C12H12ClNO2S3 (space group P-1); r2SCAN+rVV10; principal EFG component V_zz at the N site: -4.79 ×10²¹ V/m²; EFG asymmetry (N): 0.63; N quadrupolar coupling constant C_Q (absolute value): 2.37 MHz; frequency of the uppermost N NQR line: 2.15 MHz; principal EFG component V_zz at the Cl site: 34.3 ×10²¹ V/m²; EFG asymmetry (Cl): 0.15
Cs2CaTa6Cl18 (space group R-3); r2SCAN+SOC; spin-splitting energy ΔE (VB): 0.00 meV; coefficient α of the SOC-induced valence-band spin splitting: 0.00 eV Å; spin splitting Δ_CB: 0.00 meV; SOC-induced spin-splitting parameter α (conduction band): 0.00 eV Å
Sn3GeTe4 (space group R3m); r2SCAN; fixed-lattice dE_CBM/dT at 300 K: -0.18 meV/K; fixed-lattice zero-point renormalisation of the conduction band edge: -14 meV; CB edge energy shift ΔE_c at 300 K excluding lattice expansion: -60 meV
Zn3SeS2 (space group Cc); r2SCAN; magnetization M: 0.00 μ_B/atom
Y5Ni2Sb (space group I4/mcm); r2SCAN; L* (CIELAB colour): 76; color coordinate a*: 2; CIELAB yellow-blue coordinate b*: 7; C* (CIELAB color): 7
Ba3SrTa2Se9 (space group P-3m1); PBEsol; E_form: -1.33 eV/atom
Mo–Al–Y–Zr metallic glass (40 at.% Mo, 23 at.% Al, 20 at.% Y and 17 at.% Zr); r2SCAN (remark: a learned potential made the glass); Kubo-Greenwood resistivity at 300 K: 180 μΩ-cm
InBi (space group P4/nmm); HSE12 (remark: doubtful: the k-mesh, or the interpolation on it, may be too coarse); average DOS within approximately ±0.2 eV of the Fermi level: 0.100 states/eV per atom
LiHSO4 (space group P21/c), (100) surface, ending in H over O and S, from the bulk band edges; HSE06; surface ionization energy: 8.30 eV
KAuC2 (space group P4/mmm); r2SCAN; minimum C–C interatomic distance: 1.24 Å; minimum gold–carbon bond distance d_min: 1.98 Å; minimum potassium–carbon bond distance d_min: 3.07 Å
CaCu2Se2 (space group P-3m1); HSE06; volumetric mass density: 5.417 g/cc; average distance from each atom to its closest neighbor: 2.593 Å; cell length a: 4.115 Å; c-axis lattice parameter: 6.797 Å; average nearest-neighbor distance at the 6-coordinate Ca site: 2.939 Å
Cu2CdSiSe3S (space group Cm), (11-2) surface, top layer Cu, then S, from the bulk band edges; r2SCAN; surface electron affinity (EA): 4.25 eV